Formula, Space group, Functional, Permittivity at 633 nm (ε1), Permittivity at 633 nm (ε2)
Y-Ni-Al compound Y6Ni2Al, "Immm, #71", DFT-r2SCAN, -4.9, 18
Mg6RhSn2, P-62m, DFT-r2SCAN, -1.3, 33
Y2NiPt3Ga2, P3m1, DFT-r2SCAN, -5.1, 14
Sr-Pt-Zn compound Sr4PtZn3, "Pmm2, #25", DFT-r2SCAN, -7.5, 8.9